* Cu2WO4 in P-1, holes: HSE06 + spin-orbit coupling (remark: The holes are so heavy that they may hop rather than move in bands, which the calculation assumes) highest power factor normalised by the relaxation time at 300 K 5.2 ×10¹⁰ W/(m K² s), highest power factor normalised by the relaxation time at 600 K 4.2 ×10¹⁰ W/(m K² s), highest power factor normalised by the relaxation time at 900 K 4.3 ×10¹⁰ W/(m K² s)
* Mg(ClO3)2·2H2O in P21/c, n-type conduction: HSE06 + spin-orbit coupling highest power factor normalised by the relaxation time at 300 K 12 ×10¹⁰ W/(m K² s), highest power factor normalised by the relaxation time at 600 K 28 ×10¹⁰ W/(m K² s), highest power factor normalised by the relaxation time at 900 K 37 ×10¹⁰ W/(m K² s)
* Ge3SeS2 in P21/m, n-type conduction: r2SCAN + spin-orbit coupling (remark: The undoped crystal's own electrons and holes change the coefficient by 10 μV/K or more up to 10¹⁹ per cm³ at 900 K, and the second set's often at heavier doping and lower temperature too. Those values hang on the gap, and on giving electrons and holes the same relaxation time. r2SCAN usually makes a gap too narrow. HSE06 gives these bands a gap of 0.88 eV) (PF/τ)_max (300 K, abs(S) ≥ 100 μV/K) 5.5 ×10¹⁰ W/(m K² s)
* Cu2ZnSnTeSe3 in Cm, n-type conduction: HSE06 + spin-orbit coupling highest power factor normalised by the relaxation time at 300 K 2.8 ×10¹⁰ W/(m K² s), highest power factor normalised by the relaxation time at 600 K 9.9 ×10¹⁰ W/(m K² s), highest power factor normalised by the relaxation time at 900 K 20 ×10¹⁰ W/(m K² s)